TlPdF3 (Pm-3m) was studied in DFT (r2SCAN) (remark: without LO-TO splitting), where its highest optical phonon frequency at Γ equals 430 cm⁻¹.
Within r2SCAN+rVV10, InNbF8 (I4/m) is found to have a mass density of 2.67 g/cm3 and a cohesive energy E_c of 4.60 eV per atom.
The Ge_As defect in monoclinic As₄Ba₃Si₂ (C2/c, #15) (site 8f at 0.25 0.2 0.29, in the growth that favours it most) was studied in r2SCAN+rVV10 with HSE06 band edges, where its formation energy (charge +1, Fermi level at VBM) equals 1.01 eV, its formation energy (charge 0, Fermi level at VBM) equals 1.18 eV and its formation energy (charge -1, Fermi level at VBM) equals 2.04 eV.
Within r2SCAN shifted to the HSE06 gap, monoclinic K₃O₆Sr₂Ta (C2/m, #12) is found to have a photon energy hν at the 1 per micron onset of direct absorption of 5.40 eV, a theoretical onset–gap separation (E_onset − E_gap) of 0.23 eV, a photon energy hν at the 10 per micron onset of direct absorption of 5.69 eV, a direct absorption coefficient at 589 nm of 0.00 per μm and an ideal solar conversion efficiency of a 0.5 micron thick PV cell without phonon-assisted absorption of 0.0 %.
Ge₂₂In₁₄S₅₈Se₆ glass was studied in r2SCAN+rVV10 (remark: a learned potential made the glass), where its constant-volume specific heat (harmonic approximation, 500 K) equals 0.433 kJ/(kg K) and its constant-volume specific heat (harmonic approximation, 600 K) equals 0.438 kJ/(kg K).
Within DFT (r2SCAN), the (0001) rhombohedral lead sesquioxide surface (R3̄, #148) (Pb termination above 3 O) is found to have a cleavage energy of 7.7 meV/Å² and a directionally averaged tensile surface stress of 0.4 N/m.
Within DFT (r2SCAN), tetragonal Al₂Ga₂Pr (I4/mmm, #139) is found to have an elastic shear modulus of 32.2 GPa, an E-modulus of 85.2 GPa, a Poisson ratio (ν) of 0.32, a mass density of 5.60 g/cm3, a modulus of hydrostatic compression of 80.8 GPa and a universal elastic anisotropy (A_U) of 0.47.
Within r2SCAN+U, cubic NiO₄Sc₂ (Fd3̄m, #227) is found to have a mass density of 4.23 g/cm3 and an energy relative to competing phases of 143 meV/atom.
C on O's site in ZrP2O7 (Pnnm) (site 2c at 0 0.5 0) was studied in hybrid DFT (HSE06) (remark: further charges may be stable; The perfect crystal gains by a distortion that a defect or a carrier set off in another calculation, so it is probably unstable at 0 K, and these numbers are for the undistorted form), where its (2+/0) charge transition level above the VBM equals 2.29 eV, its (2+/0) charge transition level below the CBM equals 3.78 eV, its (0/−) charge transition level above the VBM equals 3.83 eV, its (0/−) charge transition level below the CBM equals 2.24 eV, its (−/2−) charge transition level above the VBM equals 4.84 eV and its (−/2−) charge transition level below the CBM equals 1.23 eV.
triclinic F₅O₇V₄ (P1, #1) was studied in r2SCAN+U and HSE06, where its ε_∞ equals 4.03, its ε_0 − ε_∞ equals 13.8, its refractive index (RI) equals 2.01, its birefringence Δn equals 0.234, its reflectivity below the band gap equals 0.112 and its high-frequency polarizability α_∞ equals 23.7 Å³ per formula unit.
K2SrMnCl6 (P21/c) was studied in r2SCAN+U+rVV10, where its 3p orbital population per K atom (occupied states) equals 6.0, its normalized first moment of the occupied K 3p projected density of states about the VBM equals -11.81 eV, its 3d orbital population per Mn atom (occupied states) equals 5.2, its normalized first moment of the occupied Mn 3d projected density of states about the VBM equals -2.49 eV, its 3p orbital population per Cl atom (occupied states) equals 5.8 and its normalized first moment of the occupied Cl 3p projected density of states about the VBM equals -1.79 eV.
Within DFT (r2SCAN), orthorhombic B₄RhZr (Pbam, #55) is found to have a K_0 of 260 GPa.
Within DFT (r2SCAN), monoclinic Cu₂GeK₂S₄ (P2/c, #13) is found to have an isochoric specific heat capacity (298 K) of 0.514 kJ/(kg K).
Within hybrid DFT (HSE06), TlBa2InO5 (Ima2) is found to have a theoretical band gap of 1.42 eV.
orthorhombic O₄PtSn (Pnma, #62) was studied in DFT (r2SCAN), where its ΔH_f equals -1.14 eV per atom.
VFeRhPt (Pmmm) was studied in DFT (r2SCAN), where its elastic shear modulus equals 124 GPa, its E-modulus equals 313 GPa, its Poisson ratio (ν) equals 0.26, its mass density equals 12.3 g/cm3, its modulus of hydrostatic compression equals 216 GPa and its universal elastic anisotropy (A_U) equals 0.67.
Within DFT (r2SCAN), monoclinic RuSbTe (P2₁, #4) is found to have a K/G of 1.46, a compressional wave velocity of 5.07 km/s, a transverse elastic wave velocity v_t of 3.03 km/s, a mean sound speed of 3.35 km/s, a θ_Debye of 354 K and a κ_L,min of 0.78 W/m·K.
bradaczekite (As₃Cu₄NaO₁₂) was studied in r2SCAN+U, where its E_above_hull equals 0.0 meV/atom and its mass density equals 4.78 g/cm3.
Within r2SCAN+rVV10, monoclinic C₅H₅N₅O₅ (C2/c, #15) is found to have an E_above_hull of 517 meV/atom, a cohesive energy E_c of 4.62 eV per atom and a mass density of 2.01 g/cm3.
Within DFT (r2SCAN), IrGa on Si(111) is found to have an interfacial energy per unit area (γ_int) of -0.02 J/m².
Within r2SCAN+U, monoclinic vanadium(III) metaphosphate (Cc, #9) is found to have a K_0 of 59 GPa.
Within hybrid DFT (HSE06), tetragonal Pb₃Si₁₁ (I4̄m2, #119) (remark: doubtful: it includes the strain energy of another functional's geometry) is found to have a ΔH_f of 0.27 eV per atom.
Within DFT (r2SCAN), tetragonal HfLi₂Rh₂Sn₂Ti (P4̄m2, #115) is found to have a ΔH_f of -0.74 eV per atom.
Conduction-band electrons in rhombohedral HgMgSSe (R3m, #160) was studied in HSE06 with spin–orbit coupling, where its peak relaxation-time-normalized power factor at 300 K equals 1.4 ×10¹⁰ W/(m K² s), its peak relaxation-time-normalized power factor at 600 K equals 3.9 ×10¹⁰ W/(m K² s) and its peak relaxation-time-normalized power factor at 900 K equals 7.0 ×10¹⁰ W/(m K² s).